r²SCAN predicts that tetragonal Co₂AgAl (space group P4/mmm) (remark: another spin order may be lower) has a net magnetic moment of 2.75 μB per formula unit.